Computed values

| Compound | Space group | Theory | Result |
|---|---|---|---|
| RbCdInBr6 | P312, trigonal | MACE-MPA-0+D3(BJ) (machine-learned potential) | unit cell volume 320.2 Å³; number of formula units Z 1 |
| LiSc(CO3)2 | R-3 | DFT (r2SCAN) | unit cell volume (hexagonal axes) 294.6 Å³; number of atoms in the cell 30 |
| Al2B | P-3m1 | hybrid DFT (HSE06) | cell volume 75.95 Å³; number of atoms in the cell 6 |
| TbReFe11 | Imm2 | DFT (PBE) | unit cell volume 335.4 Å³; number of atoms in the cell 26 |
| Pt3Ni | P4/mmm | MS-B86bl | cell volume 55.79 Å³; number of atoms in the cell 4 |
| MoIr | R-3m, rhombohedral | DFT (PBEsol) | unit cell volume (hexagonal axes, Z = 3) 87.68 Å³; volume per atom 14.61 Å³ |
| HfNbSeSTe2 | P1, triclinic | rVV10 | volume of the conventional unit cell (Z = 2) 315.0 Å³ |
| Li3FeCo2O6 | C2/m | PBE+U | unit cell volume (24 atoms) 205.9 Å³ |